DFT results

| crystal | symmetry | theory | remark | result |
|---|---|---|---|---|
| 2H-AgNiO2 | P63/mmc | r²SCAN+U | - | unit cell volume (8 atoms) 91.76 Å³ |
| Pt2Cu2Mn | R-3m | PBEsol | not the ground state | unit cell volume (hexagonal axes) 200.8 Å³; number of atoms in the cell 15; volume per atom 13.39 Å³ |
| Rb2InBiCl6 | Fm-3m | PET-OMat-S (machine-learned potential) | - | unit cell volume (40 atoms) 1490 Å³; volume per atom 37.26 Å³ |
| Pt5O8 | F-43m | r²SCAN+rVV10 | - | unit cell volume 689.5 Å³; number of formula units Z 4 |
| PdAu2Sn4 | R-3m | r2SCAN | - | unit cell volume (hexagonal axes, Z = 3) 482.8 Å³ |
| BaLa2S4 | Pnma | HSE06 | - | unit cell volume (Z = 4) 784.0 Å³; volume per atom 28.00 Å³ |
| CaGa2Sn | P4/mmm | r2SCAN | - | unit cell volume (4 atoms) 88.68 Å³; volume per atom 22.17 Å³ |
| ordered Sn0.125Si0.375Ge0.5 | P-43m | LDA | - | unit cell volume (8 atoms) 176.6 Å³; volume per atom 22.08 Å³ |
| MgCd3S2Te2 | P3m1 | LDA | - | unit cell volume (8 atoms) 227.8 Å³; volume per atom 28.47 Å³ |
| InScGaAl2N5 | Cm | PBEsol0 | - | unit cell volume 240.6 Å³; number of formula units Z 2; volume per atom 12.03 Å³ |
| KTl(CN)4 (potassium tetracyanothallate(III)) | I41/a | r²SCAN+rVV10 | - | unit cell volume 786.4 Å³; number of atoms in the cell 40 |
| Ni3As | I4/mmm | PBEsol | - | unit cell volume 177.6 Å³; number of formula units Z 4 |
| CuMg2GaSe4 | I-42m | r2SCAN | - | unit cell volume (16 atoms) 383.4 Å³ |
| TiPt3Se6Te2 | P3m1 | rev-vdW-DF2 | - | unit cell volume (12 atoms) 267.4 Å³ |
| MgSnSe2 | P3m1 | BEEF-vdW | - | unit cell volume 117.5 Å³; number of atoms in the cell 4 |
| Ca2LaIr | Cmcm | HSE06 | - | unit cell volume 514.2 Å³; number of atoms in the cell 16 |
| Mg2CdZnS4 | P1 | HSE06 | - | unit cell volume 542.3 Å³; number of atoms in the cell 24; volume per atom 22.59 Å³ |
| cubic perovskite cesium lead bromide | - | r2SCAN | - | unit cell volume 210.0 Å³; number of formula units Z 1 |
| Nb6PtAl | Pm-3 | AM05 | - | unit cell volume (Z = 1) 136.5 Å³ |
| CaHgO2 | R-3m | HSEsol | - | unit cell volume (hexagonal axes) 202.0 Å³; number of atoms in the cell 12 |
| Ca4P2Se | Pnma | r2SCAN | - | unit cell volume (28 atoms) 745.1 Å³; volume per atom 26.61 Å³ |
| CaCuO2 | P4/mmm | PBEsol | - | unit cell volume 46.10 Å³; number of atoms in the cell 4 |
| AcF2I | P-3m1 | MACE-MPA-0+D3(BJ) (machine-learned potential) | - | unit cell volume (Z = 2) 186.7 Å³ |
| Co3Ni6Pt | P21/m | r2SCAN | - | unit cell volume (Z = 2) 223.6 Å³; volume per atom 11.18 Å³ |
| Lu2MoO5 | C2/m | r2SCAN | - | unit cell volume 812.2 Å³; number of atoms in the cell 64 |
| Nb2TaMo4 | R3m | SevenNet-l3i5 (machine-learned potential) | - | unit cell volume (hexagonal axes) 353.0 Å³; number of formula units Z 3 |
| PtNiAl | P3m1 | PET-OMat-S (machine-learned potential) | - | unit cell volume (Z = 1) 40.97 Å³ |
| Hf3PAs | Cmcm | optPBE-vdW | - | unit cell volume (20 atoms) 396.5 Å³ |
| FeCo3B4 | Pm | PET-OMat-S (machine-learned potential) | - | unit cell volume (Z = 1) 62.38 Å³ |
| Pb3Zr2TiO9 | Amm2 | SevenNet-0 (machine-learned potential) | - | unit cell volume 433.6 Å³; number of atoms in the cell 30; volume per atom 14.45 Å³ |
| La3Sn5 | Cmcm | r2SCAN | - | unit cell volume 940.5 Å³; number of atoms in the cell 32; volume per atom 29.39 Å³ |
| galena (PbS) | Fm-3m | PBEsol | - | unit cell volume 206.2 Å³; number of atoms in the cell 8; volume per atom 25.78 Å³ |